Calculated properties

R-3m HgIn(11-20) on F-43m AlSb(111)B, fit 3 by r²SCAN+rVV10 (remark: this method failed a lab check: work of separation) → work of separation 1.13 J/m²
Fm-3m HgF2(110) on F-43m GaAs(110) by r²SCAN+rVV10 → work of separation 2.01 J/m², shortest distance across 1.84 Å
Au(001) on AlN(10−10) (wurtzite structure) by r²SCAN+rVV10 (remark: this method failed its lab check) → work of separation 1.84 J/m², work of adhesion (at most twice the metal's surface energy) 1.84 J/m², contact angle 71 degrees
Ni(001)/Si-terminated Mo3Si(110) interface by r²SCAN+rVV10 (remark: this method failed its lab check) → work of separation 4.80 J/m², work of adhesion (at most twice the metal's surface energy) 4.80 J/m², contact angle 50 degrees